First-principles data

compound & space group & functional & result \\
\hline
Fe2PtNi9 & P4/mmm & MACE-MPA-0 (machine-learned potential) & conventional cell volume 138.4 Å³; number of formula units Z 1 \\
rhombohedral Bi$_{10}$Ba$_{8}$O$_{27}$ & R$\bar{3}$ & r2SCAN meta-GGA & unit-cell volume (hexagonal axes) 2249 Å³; number of formula units Z 3; volume per atom 16.66 Å³ \\
cubic InRuCoTa & F$\bar{4}$3m & r2SCAN meta-GGA & unit cell volume (Z = 4) 245.0 Å³; volume per atom 15.31 Å³ \\
rhombohedral Ga$_{3}$B$_{4}$Sb$_{7}$ & R3m & GGA-PBEsol & unit cell volume (hexagonal axes) 926.7 Å³; number of formula units Z 3 \\
cubic PtMg & P2$_{1}$3 & r2SCAN meta-GGA & volume of the unit cell 128.2 Å³; number of formula units Z 4 \\
cubic krypton & Im$\bar{3}$m & r²SCAN+D3(BJ)-ATM+SOC & unit cell volume (2 atoms) 95.32 Å³ \\
A15 Mo$_{3}$Ge & - & r2SCAN meta-GGA & unit-cell volume 120.6 Å³; number of formula units Z 2 \\
Li2In2SeS3 & C2 & GGA-PBEsol & volume of the conventional unit cell 371.2 Å³; number of formula units Z 2 \\